Simulation summary

At the r2SCAN+U level, Zn16NbW7O32 (C2, no. 5) shows a volume of the conventional unit cell of 1491 Å³ and a number of formula units Z of 2.